* YSi3N5 (P212121): r²SCAN refractive index for light polarized along the a axis 2.197, n_b 2.197, refractive index for light polarized along the c axis 2.188
* calcium pyroniobate (Cmc21): r²SCAN refractive index for light polarized along the a axis 2.148, n_b 2.046, refractive index for light polarized along the c axis 2.086; vs expt.: Ca2Nb2O7 (P21): refractive index = 2.16 (single crystal, middle principal value); Ca2Nb2O7 (phase not stated): refractive index = 2.16 (single crystal, middle principal value)